r2SCAN, against HSE06's band edges predicts that substitutional lithium on the zinc site in ordered Cd$_{0.5}$Zn$_{0.5}$S (P$\bar{4}$m2) has a defect's donor level, below the conduction-band bottom of 2.28 eV, a defect's deepest level, from the nearer band edge of 0.26 eV and a defect's acceptor level, above the valence-band top of 0.26 eV.

r2SCAN, against HSE06's band edges predicts that hydrogen in an interstitial position in CuBTe$_{2}$ (I$\bar{4}$2d) has a defect's donor level, below the conduction-band bottom of 1.79 eV and a formation energy of interstitial H⁺ at the valence-band top of 1.78 eV.

r2SCAN, against HSE06's band edges gives Mn on Al's site in Ga3AlN4 (Pm) a defect's donor level, below the conduction-band bottom of 2.24 eV, a defect's acceptor level, above the valence-band top of 2.17 eV and a defect's deepest level, from the nearer band edge of 1.55 eV.

r2SCAN, against HSE06's band edges gives interstitial Cu in orthorhombic LaGaO3 (Pnma) a defect's donor level, below the conduction-band bottom of 0.83 eV, a defect's acceptor level, above the valence-band top of 4.58 eV and a defect's deepest level, from the nearer band edge of 2.12 eV.

r2SCAN+rVV10, against HSE06's band edges gives Ge on Te's site in Zn3TeSe2 (Cc) a defect's donor level, below the conduction-band bottom of 1.93 eV, a peak of the defect's emission of 0.35 eV and a defect's classical barrier to capture of 0.09 eV.

r2SCAN, against HSE06's band edges gives interstitial Li in X2-Sc2SiO5 (C2/c) a defect's donor level, below the conduction-band bottom of 1.03 eV and a defect's deepest level, from the nearer band edge of 1.03 eV.

r2SCAN, against HSE06's band edges gives interstitial Ni in Cu2CdGeTe2S2 (C2) a defect's donor level, below the conduction-band bottom of 0.67 eV and a defect's deepest level, from the nearer band edge of 0.37 eV.

r2SCAN, against HSE06's band edges predicts that substitutional rhodium on the silicon site in MgZnSi$_{2}$As$_{4}$ (I$\bar{4}$) has a defect's donor level, below the conduction-band bottom of 1.16 eV, a defect's acceptor level, above the valence-band top of 1.07 eV and a defect's deepest level, from the nearer band edge of 0.75 eV.

a hydrogen-like model (on r2SCAN's band mass) gives sodium in an interstitial position in inverse spinel zinc orthostannate (Imma) (remark: a hydrogen-like estimate) a defect's donor level, below the conduction-band bottom of 0.03 eV and a defect's deepest level, from the nearer band edge of 0.03 eV.

r2SCAN, against HSE06's band edges predicts that substitutional ruthenium on the tantalum site in BaTa$_{6}$O$_{16}$ (Amm2) has a defect's donor level, below the conduction-band bottom of 2.93 eV, a defect's acceptor level, above the valence-band top of 1.81 eV and a defect's deepest level, from the nearer band edge of 1.81 eV.

r2SCAN, against HSE06's band edges gives cobalt in an interstitial position in pseudowollastonite-type strontium metasilicate a defect's donor level, below the conduction-band bottom of 1.25 eV, a defect's acceptor level, above the valence-band top of 5.35 eV and a defect's deepest level, from the nearer band edge of 2.75 eV.

r2SCAN, against HSE06's band edges gives interstitial H in RbNa2Tl4I7 (I4/mmm) a defect's donor level, below the conduction-band bottom of 1.70 eV, a defect's acceptor level, above the valence-band top of 1.37 eV and a defect's deepest level, from the nearer band edge of 1.37 eV.

r2SCAN, against HSE06's band edges gives interstitial F in BeAl2O4 (Pnma) a defect's donor level, below the conduction-band bottom of 4.96 eV, a defect's acceptor level, above the valence-band top of 3.36 eV and a defect's deepest level, from the nearer band edge of 3.36 eV.

a hydrogen-like model (on r2SCAN's band mass) predicts that magnesium in an interstitial position in cubic STO (remark: a hydrogen-like estimate) has a defect's donor level, below the conduction-band bottom of 0.00 eV and a defect's deepest level, from the nearer band edge of 0.00 eV.

r2SCAN, against HSE06's band edges predicts that Zn on Sc's site in Sc2S3 (Fddd) has a defect's donor level, below the conduction-band bottom of 1.61 eV, a defect's acceptor level, above the valence-band top of 0.38 eV, a defect's deepest level, from the nearer band edge of 0.38 eV, a peak of the defect's emission of 1.11 eV and a defect's classical barrier to capture of 0.55 eV.

r2SCAN+rVV10, against HSE06's band edges predicts that lithium in an interstitial position in In$_{7}$Te$_{10}$ (R32) has a defect's donor level, below the conduction-band bottom of 0.39 eV, a defect's acceptor level, above the valence-band top of 1.33 eV and a defect's deepest level, from the nearer band edge of 0.39 eV.

r2SCAN, against HSE06's band edges predicts that Ti on Al's site in GaAlAsP (R3m) has a defect's donor level, below the conduction-band bottom of 1.08 eV, a defect's acceptor level, above the valence-band top of 1.70 eV and a defect's deepest level, from the nearer band edge of 1.01 eV.